First-principles data

revPBE run on K₂PbCuBr₆ (space group Fm3̄m) finished: unit-cell volume (40 atoms) = 1419 Å³
PBEsol run on In2YAlN4 (space group I-4) finished: unit-cell volume = 233.2 Å³, number of atoms in the cell = 16